crystal & symmetry & method & result \\
\hline
VWO5 & Pmma & SevenNet-l3i5 (machine-learned potential) & conventional cell volume (14 atoms) 171.5 Å³ \\
Hf$_2$Ta$_3$Pt & R$\bar{3}$m, rhombohedral & MS-B86bl & conventional cell volume (hexagonal axes) 339.1 Å³; number of atoms in the cell 18 \\
CaSiB$_2$O$_6$ & C2/c, monoclinic & DFT (PBE) & conventional cell volume (Z = 4) 336.4 Å³; volume per atom 8.410 Å³ \\
InAl$_3$PAs$_3$ & Pmm2, orthorhombic & DFT (PBEsol) & conventional cell volume (8 atoms) 187.2 Å³; volume per atom 23.40 Å³ \\
rock salt scandium(III) nitride & Fm$\bar{3}$m, cubic & DFT-LDA & conventional cell volume 86.99 Å³; number of atoms in the cell 8; volume per atom 10.87 Å³ \\
Mg$_3$CdTi$_4$N$_8$ & P1, triclinic & HSE06 hybrid DFT & conventional cell volume (16 atoms) 202.8 Å³ \\
Ru$_9$Pt & P$\bar{6}$m2, hexagonal & DFT (PBEsol) & conventional cell volume (10 atoms) 135.0 Å³ \\
Pb$_5$SSe$_3$Te & I4mm, tetragonal & vdW-DF-cx & conventional cell volume 595.0 Å³; number of formula units Z 2 \\
Mg6Rh2Pt & P-3m1 & SevenNet-0 (machine-learned potential) & conventional cell volume 155.3 Å³; number of atoms in the cell 9 \\
orthorhombic iron disulphide & - & DFT (PBE) & conventional cell volume (Z = 2) 81.42 Å³ \\
Si$_2$GeO$_6$ & Cm, monoclinic & SevenNet-0 (machine-learned potential) & conventional cell volume (Z = 2) 162.8 Å³; volume per atom 9.046 Å³ \\
bcc strontium & - & PET-OMAD-S (machine-learned potential) & conventional cell volume (2 atoms) 102.1 Å³ \\
TiNb4 & C2/m & SG4 & conventional cell volume (Z = 2) 172.9 Å³ \\
Nb$_2$MoNi & P4/mmm, tetragonal & MACE-MPA-0 (machine-learned potential) & conventional cell volume 62.97 Å³; number of atoms in the cell 4 \\
Cu$_3$In & I4/mmm, tetragonal & optB88-vdW & conventional cell volume (Z = 2) 115.0 Å³; volume per atom 14.38 Å³ \\
Pt4PdAu & P2/m & MACE-MPA-0 (machine-learned potential) & conventional cell volume (Z = 1) 95.97 Å³ \\
Zr2Cr4Si5 & Ibam & r2SCAN meta-GGA & conventional cell volume (Z = 4) 618.6 Å³ \\
rutile iridium(IV) oxide & - & vdW-DF3-opt2 & conventional cell volume (6 atoms) 64.20 Å³ \\
La$_2$Si$_3$O$_9$ & P6$_3$/m, hexagonal & PBE+D3 & conventional cell volume (28 atoms) 414.9 Å³; volume per atom 14.82 Å³ \\
CoNiIn$_2$ & P4/mmm, tetragonal & DFT (PBEsol) & conventional cell volume (Z = 1) 59.09 Å³; volume per atom 14.77 Å³ \\
InBAl$_2$N$_4$ & P3m1, trigonal & DFT (PBEsol) & conventional cell volume (8 atoms) 84.10 Å³ \\
Bi$_{15}$AuGe$_{16}$Te$_{48}$ & C2, monoclinic & r²SCAN+rVV10 & conventional cell volume 5419 Å³; number of formula units Z 2; volume per atom 33.87 Å³ \\
Ca$_3$Ga$_3$Si$_2$SbO$_{14}$ & P321, trigonal & SevenNet-l3i5 (machine-learned potential) & conventional cell volume (Z = 1) 294.6 Å³; volume per atom 12.81 Å³ \\
Zr$_4$Zn$_2$ON & Amm2, orthorhombic & HSE06 hybrid DFT & conventional cell volume 247.9 Å³; number of formula units Z 2 \\